r2SCAN gives GdRuO3 (gadolinium ruthenium oxide) [No. 62] a total magnetic moment of 6.0 μB/formula unit.